First-principles data

crystal & space group & method & density of states within about 0.2 eV of the Fermi energy [states/eV per atom] \\
\hline
orthorhombic ordered Hf$_{0.25}$Zr$_{0.75}$C & Cmmm & HISS & 0.088 \\